1. tetragonal Sr<sub>4</sub>TiTa<sub>3</sub>O<sub>12</sub> (P4/mmm): r²SCAN, from the optical spectrum plasma energy of the free electrons 4.23 eV
2. tetragonal Mg<sub>2</sub>IrAuSb<sub>2</sub> (P-4m2): r²SCAN+rVV10, from the optical spectrum plasma energy of the free electrons 4.62 eV
3. NbMo2Al (Fm-3m): r²SCAN, from the optical spectrum plasma energy of the free electrons 5.40 eV
4. hexagonal SrY<sub>3</sub>Te<sub>4</sub> (P6<sub>3</sub>mc): r²SCAN, from the optical spectrum plasma energy of the free electrons 2.74 eV
5. tetragonal Fe<sub>2</sub>Ni<sub>3</sub> (I4/mmm): r²SCAN, from the optical spectrum plasma energy of the free electrons 6.85 eV
6. monoclinic TaS<sub>3</sub>: r²SCAN, from the optical spectrum plasma energy of the free electrons 2.06 eV
7. trigonal Li<sub>2</sub>MgHf<sub>6</sub>Zr<sub>3</sub>N<sub>12</sub> (P-3m1): r²SCAN, from the optical spectrum plasma energy of the free electrons 5.21 eV
8. Mg5Pd2In4 (Pbam): r²SCAN, from the optical spectrum plasma energy of the free electrons 5.29 eV
9. tetragonal Ir<sub>5</sub>Ge<sub>7</sub> (I4mm): r²SCAN, from the optical spectrum plasma energy of the free electrons 2.53 eV
10. In2Ta3S6 (R32): r²SCAN, from the optical spectrum plasma energy of the free electrons 2.15 eV